HSE gives Li at the Cu position in Sc3Cu (space group Pnma) (site fraction 1/8) a calculated energy of the lowest unoccupied state relative to the highest occupied state of 0.000 eV.
r²SCAN+rVV10 predicts that Rb3PmHo2Se6 (space group C2/m) has a cell volume per atom of 30 Å³ per atom.
r²SCAN+rVV10 predicts that Zr5Ge3(10-10) on Hf(0001) has a work of separation per unit area of 3.72 J/m2, a closest atomic contact across the interface of 2.78 Å and a contact potential difference (CPD) of -0.968 eV.
r²SCAN gives a-Ta0.91Ti0.09O2.455 (remark: a learned potential made the glass) an ε(0) of 20.394.
optB88-vdW predicts that zinc-blende BAs has a TO phonon frequency at Γ of 674 1/cm. When it is measured, the zone-centre TO phonon is 704 cm⁻¹ (zincblende, 11B-dominated mode in natural-isotope BAs, no LO-TO splitting observed, Raman spectroscopy).
r²SCAN predicts that ordered TiPtGe0.5Sn0.5 (space group R3m) has a lattice parameter along the a axis of 4.286 Å, a lattice parameter c of 21.11 Å, a ρ of 10.05 g/cm3 and a ⟨dNN⟩ of 2.580 Å.
HSE06@PBE predicts that Y3AlO6 (space group R3) has a calculated band gap Eg of 6.4 eV.
r²SCAN with HSE06 band edges gives VB2 on SiGe(001) (remark: this method failed its lab check) a ΦBn of 0.63 eV and a ΦBp of 0.40 eV.
r²SCAN+rVV10 gives ZrMo2O8 (space group P-3m1) a monolayer thickness excluding van der Waals radii of 6.92 Å, a layer strain upon isolation from the bulk of -0.5 %, a bulk interlayer spacing of 5.53 Å and a shortest interatomic distance between layers of 3.11 Å.
r²SCAN gives the 121Sb Mössbauer spectrum of BaNi4Sb12 (space group Im-3) a chemical isomer shift of antimony with respect to InSb of -1.62 mm/s, a Sb quadrupole interaction eQV_zz of 3.86 mm/s, a Vzz at the Sb nucleus of -8.81 ×10²¹ V/m² and an asymmetry parameter of the electric field gradient at Sb of 0.48.
r²SCAN predicts that Pd7Au3In (space group P1) has a Pd-4d N(EF) per eV per Pd atom of 0.46, an Au-5d N(EF) per eV per Au atom of 0.12, an In-5s N(EF) per eV per In atom of 0.082 and an In-5p N(EF) per eV per In atom of 0.22.
LDA (VWN) predicts that MgRh5 (space group P-62m) has a density of states within about 0.2 eV of the Fermi energy of 1.240 states/eV per atom.
HSE predicts that the ordered Hf0.25Ti0.75As0.5P0.5 (11-20) surface (space group P3m1) (7.1 Å thick) has a density of states within about 0.2 eV of the Fermi energy of 0.476 states/eV per atom.
r²SCAN predicts that Gd2GeO5 (space group C2/c) has a calculated smallest direct band-gap energy Eg,dir of 4.53 eV.
r²SCAN+rVV10 predicts that TlCaBiI6 (space group P312) has a conduction-band effective mass of 0.71 mₑ.
r²SCAN predicts that RbNa2BN2 (space group I4/mmm) has an average κL at 300 K of 3.435 W/m·K, an in-plane (⊥ c) lattice thermal conductivity at 300 K of 3.666 W/m·K, a lattice thermal conductivity κL along c at 300 K of 2.972 W/m·K and a κl,avg (300 K, no isotope scattering) of 3.441 W/m·K.